First-principles data

crystal  space group  functional  remark  result
ZnNiFeCr  P4mm, tetragonal  optB86b-vdW  another spin order may be lower  magnetic moment 6.03 μB/formula unit
VRbCl3  P6_3/mmc, hexagonal  WC  not the ground state  net magnetic moment 2.99 μB/formula unit
cobalt dicyanamide  P4_2/mnm, tetragonal  vdW-DF-cx  another spin order may be lower  total spin moment 3.00 μB per formula unit
Cr3TiS6  R3, rhombohedral  DFT-r2SCAN  another spin order may be lower  magnetic moment per formula unit 4.00 μB
NiAg2BaF6  P2_1/c, monoclinic  r2SCAN+U  -  net magnetic moment 2.0 μB/formula unit
Ni2SmB2C  I4/mmm, tetragonal  DFT-r2SCAN  other calculations of this phase find no net moment  total spin moment per formula unit 5.69 μB
vanadium disulfide  P6_3mc, hexagonal  optB88-vdW  other calculations of this phase find no net moment  magnetic moment 0.57 μB/formula unit
sodium hexafluorocobaltate(III)  Fm-3m, cubic  MS2  another spin order may be lower  magnetic moment 4.0 μB per formula unit
ZnCo4Fe11Hf8  Pmm2, orthorhombic  DFT-r2SCAN  -  total magnetic moment per formula unit 25.05 μB
GaCuTi6  P3m1, trigonal  DFT-r2SCAN  -  net magnetic moment 0.00 μB per formula unit
Ta2Zn2Mg2O9  P-3c1, trigonal  r2SCAN+rVV10  -  magnetic moment per formula unit 0.00 μB
Al6O19P4  C2, monoclinic  DFT-r2SCAN  -  total spin moment 0.00 μB per formula unit
Y3VO6  R-3  r2SCAN+U+rVV10  the magnetic order is undecided  total magnetic moment 0.00 μB per formula unit
ilmenite-type magnesium metastannate  R-3, rhombohedral  r2SCANh  -  magnetic moment 0.00 μB/formula unit
PrCu2In  Fm-3m  DFT-r2SCAN  4f moments left out  net moment 0.00 μB/formula unit
TaCoNaO4  P2_1/c, monoclinic  r2SCAN+U  -  magnetic moment 0.00 μB/formula unit
PaCe3Li3Se8  R-3m, rhombohedral  r2SCAN+rVV10  -  total magnetic moment 4.00 μB per formula unit
Co8Pd  I4/mmm, tetragonal  vdW-DF2  -  net moment 13.54 μB/formula unit
Rh2Si  Pnma, orthorhombic  OFR2  -  total magnetic moment 0.00 μB per formula unit
AlInHgTe4  I-4, tetragonal  DFT-HSE06  -  magnetic moment 0.00 μB/formula unit
Ir7Mg4As6  Im-3m, cubic  DFT-PBE  -  net magnetic moment 0.00 μB per formula unit
Tl2MnVCl6  Fm-3m  DFT-PBE  -  net moment 0.00 μB/formula unit
VTaB2C  P3m1, trigonal  DFT-r2SCAN  -  total magnetic moment 0.00 μB/formula unit
Pt2CoCr  P4/mmm, tetragonal  DFT-r2SCAN  -  magnetic moment 1.19 μB/formula unit
Ga2Mo2TiB4  Immm, orthorhombic  DFT-r2SCAN  -  total magnetic moment 0.00 μB per formula unit
InIrOsHf  F-43m, cubic  DFT-r2SCAN  -  net magnetic moment 0.00 μB/formula unit
CaLu2S4  Pnma  DFT-r2SCAN  -  magnetic moment 0.00 μB/formula unit
InMg31Ge16  I-43m, cubic  B3LYP  -  net magnetic moment 0.00 μB per formula unit
lead sulfate  I4_1/a, tetragonal  DFT-r2SCAN  -  total magnetic moment 0.00 μB per formula unit
La2O4  Immm, orthorhombic  r2SCAN+rVV10  -  total magnetic moment 0.00 μB per formula unit
TiSn3Sb5  C2/m  r2SCAN+rVV10  the magnetic order is undecided  total magnetic moment per formula unit 0.00 μ_B
Hf10C6As5  P-6m2, hexagonal  DFT-r2SCAN  -  magnetic moment 0.00 μB per formula unit